Zr8C4O (P-4m2) by DFT-r2SCAN => mean phonon frequency (Zr) 181 cm-1, mean phonon frequency (C) 516 cm-1, mean phonon frequency (O) 346 cm-1